DFT results

compound, symmetry, system, functional, remark, Seebeck coefficient at 300 K (doping 1e+18 per cm³) [μV/K], Seebeck coefficient at 300 K (doping 1e+19 per cm³) [μV/K], Seebeck coefficient at 300 K (doping 1e+20 per cm³) [μV/K], Seebeck coefficient at 300 K (doping 1e+21 per cm³) [μV/K]
hexagonal AlTe, No. 194, n-type conduction, r²SCAN+SOC, "The undoped crystal's own electrons and holes change the coefficient by 10 μV/K or more up to 10¹⁸ per cm³ at 900 K, and the second set's often at heavier doping and lower temperature too. Those values hang on the gap, and on giving electrons and holes the same relaxation time. r2SCAN usually makes a gap too narrow. HSE06 gives these bands a gap of 1.38 eV", -538, -345, -174, -41
orthorhombic LiAlSe2, No. 33, n-type conduction, HSE06+SOC, -, -326, -149, -113, -50